First-principles data

## Ba4PtTi2O10 (Cmce, No. 64)
r²SCAN results
unit cell volume: 1019 Å³
number of atoms in the cell: 68

## Ti2ZrMoSi4 (Pmm2, No. 25)
PET-OMat-S (machine-learned potential) results
conventional cell volume: 125.7 Å³
number of atoms in the cell: 8

## BaCdCu2P2 (P-3m1, No. 164)
DFT-LDA results
unit cell volume (Z = 1): 109.3 Å³
volume per atom: 18.21 Å³

## Cd3Co2O6 (C2/m, No. 12)
r²SCAN results
unit-cell volume: 264.4 Å³
number of formula units Z: 2

## CoNiAl12 (P-1, No. 2)
GGA-PBEsol results
unit cell volume (14 atoms): 212.8 Å³

## Mn3Sb5O9I3 (P-1, No. 2)
r2SCAN+U+rVV10 results
unit cell volume (40 atoms): 808.0 Å³
volume per atom: 20.20 Å³

## ScPt2Cd (Fm-3m, No. 225)
GGA-PBEsol results
unit cell volume (Z = 4): 271.7 Å³

## Nb5Pt (Cmmm, No. 65)
r²SCAN results
unit cell volume (Z = 2): 209.2 Å³
volume per atom: 17.43 Å³

## RuPtGaAl (F-43m, No. 216)
r²SCAN results
unit cell volume: 219.9 Å³
number of atoms in the cell: 16

## GaAl3Sb4 (Pmm2, No. 25)
GGA-PBEsol results
volume of the unit cell: 222.2 Å³
number of formula units Z: 1

## Pd3Au2Al (Cmmm, No. 65)
PET-OMat-S (machine-learned potential) results
unit cell volume (Z = 4): 382.1 Å³

## Al2O3 (P6_3/mmc, No. 194)
r²SCAN results
unit cell volume: 90.30 Å³
number of formula units Z: 2

## CsRbNiBr5 (Imm2)
HSE results
unit cell volume: 603.9 Å³
number of atoms in the cell: 16

## Y2Ga2AlInN6 (P1, No. 1)
revPBE results
cell volume (12 atoms): 173.1 Å³

## CrFe2Rh (I-4m2, No. 119)
MACE-MPA-0 (machine-learned potential) results
unit cell volume (8 atoms): 98.34 Å³

## NbZr3CN3 (Pmm2)
GGA-PBEsol results
unit-cell volume: 93.26 Å³
number of atoms in the cell: 8